Simulation summary

We ran DFT-PBEsol on double perovskite Ba2ScTaO6 and found that its minimum optical phonon frequency ω_min at the Γ point (imaginary modes negative) is 84.72 cm^-1, its direction-averaged optical dielectric constant is 5.010, its long-wavelength index of refraction (isotropic average) is 2.238 and its birefringence Δn (ne − no) is 0.000.
When KCdP (P4/nmm) is calculated with DFT-PBEsol, the minimum optical phonon frequency ω_min at the Γ point (imaginary modes negative) is 90.51 cm^-1.
When AlAsO4 (Cmmm) is calculated with SevenNet-l3i5 (machine-learned potential), the minimum optical phonon frequency ω_min at the Γ point (imaginary modes negative) is 179.1 cm^-1.
When hcp Ag (P63/mmc) is calculated with SCC-DFTB (tight binding), the minimum optical phonon frequency ω_min at the Γ point (imaginary modes negative) is 39.58 cm^-1.
We ran rev-vdW-DF2 on Li2SnBr6 (P-31m) and found that its minimum optical phonon frequency ω_min at the Γ point (imaginary modes negative) is 60.31 cm^-1.
When MgLaAg2Cu2 (P-3m1) is calculated with DFT-HSE06, the minimum optical phonon frequency ω_min at the Γ point (imaginary modes negative) is 61.91 cm^-1.
We ran DFT-r2SCAN on Li4OBr2 (I4/mmm) and found that its minimum optical phonon frequency ω_min at the Γ point (imaginary modes negative) is 89.09 cm^-1.
When Al3BNP3 (Cm) (at 6 GPa) is calculated with DFT-HSE06, the minimum optical phonon frequency ω_min at the Γ point (imaginary modes negative) is 104.2 cm^-1.
When HfMnCuRh (F-43m) (constrained to the HfMnIrRh lattice) is calculated with DFT-r2SCAN, the minimum optical phonon frequency ω_min at the Γ point (imaginary modes negative) is 117.7 cm^-1.
We ran SG4 on C15 NbCr2 (Fd-3m) and found that its minimum optical phonon frequency ω_min at the Γ point (imaginary modes negative) is 197.6 cm^-1.
When Co3Al (Fm-3m) is calculated with DFT-HSE06, the minimum optical phonon frequency ω_min at the Γ point (imaginary modes negative) is -454.9 cm^-1.
When IrGe (P4/nmm) is calculated with MACE-MPA-0 (machine-learned potential), the minimum optical phonon frequency ω_min at the Γ point (imaginary modes negative) is 71.51 cm^-1.